BaCaCdBiAs (space group #36) by r2SCAN meta-GGA => unit-cell volume (Z = 4) 651.2 Å³
sulvanite Cu3NbSe4 by DFT-LDA => volume of the conventional unit cell 167.4 Å³, number of formula units Z 1